Q: What does GGA-PBEsol give for Rb2CuNiCl6 (P-3m1) (remark: doubtful)?
A: The formation energy from the elements is -1.18 eV/atom.

Task: estimate the HSE result for CuCo5 (Cmmm) (remark: doubtful: the cell isn't fully relaxed).
Answer: formation energy from the elements -0.11 eV/atom

Task: estimate the r²SCAN result for SrMg2Ge (P4/nmm).
Answer: position of the reflectivity dip 740 nm and reflectivity at the dip 41 %

Task: estimate the HSE result for FeAlO3 (Pna21).
Answer: ion-clamped dielectric constant 4.26, n 2.06, optical birefringence 0.064, reflectivity below the band gap 0.121 and electronic polarisability 6.15 Å³ per formula unit

Q: What does derived from AMSET without the carriers' screening of phonons (r2SCAN's bands fitted to HSE06's, with spin-orbit coupling), and from the phonons' Boltzmann equation (r2SCAN) give for AgMg2GaS4 (Pmn21) (temperature: 300)?
A: The maximum p-type thermoelectric figure of merit at 600 K (κL scaled from 300 K) is 0.14.

Q: What does r2SCAN with HSE06 band edges give for a N_{O} center in ordered inverse spinel Zn2SnO4 (P4122) (8d site (0.26, 0.48, 0.99), growth conditions most favorable to the defect)?
A: The formation energy (EF = Eg/2) is 2.80 eV.

Q: What does r²SCAN give for NaBa4Re3O12 (Im-3m)?
A: The minimum Re–O interatomic distance is 1.86 Å, the minimum Na–O interatomic distance is 2.21 Å and the minimum Ba–O interatomic distance is 2.88 Å.

Q: What does r2SCAN+U+rVV10 give for KZnVCl6 (C2/c)?
A: The energy above the hull (EAH) is 17 meV/atom and the mass density is 2.64 g/cm3.

Q: What does r²SCAN give for ScNbO4 (Cmc21)?
A: The lowest zone-center optical phonon frequency (negative if imaginary) is 56.70 1/cm.

Q: What does r²SCAN give for TlCu2F4 (C2/c)?
A: The V/N is 14.9 Å3/atom.

Task: estimate the GGA-PBEsol result for Zn4Ag4Bi3Sb (I4mm).
Answer: V/N 20.4 Å3/atom

Task: estimate the r2SCAN+rVV10 result for R-3m Y2C(0001) on Pnma MoO3(100) (remark: this method failed a lab check: work of separation).
Answer: work of separation (WoS) 4.15 J/m^2